First-principles data

| Formula | Space group | System | Theory | Hole momentum relaxation time [fs] | Magnitude of the Seebeck coefficient at a hole concentration of 10¹⁸ cm⁻³ in that model [μV/K] |
|---|---|---|---|---|---|
| WSeS | P-6m2 | carriers: holes | PBEsol, with HSE06's band energies | 190 | 390 |